{"compound": "FeSb2", "space_group": "Pnnm", "method": "r²SCAN", "worst-axis ρ0λ [×10⁻¹⁶ Ω m²]": 114}